Calculated properties

compound; space group; method; result
AgNbSeS; R-3m, no. 166; r2SCAN+rVV10; net magnetic moment μ 0.00 μB per atom
Re3SnAs6; Cmce, no. 64; r2SCANh; "calculated smallest direct gap 1.40 eV; calculated density 10.86 g cm⁻³"
PbMgSe2; Pmmn; r2SCAN+rVV10; "lowest optical phonon frequency -66 cm-1; highest Γ-point phonon frequency including LO–TO splitting 289 cm-1"
Si3H3OBr7·H2O; P1, no. 1; r2SCAN+D4; V/N 23.5 A^3/atom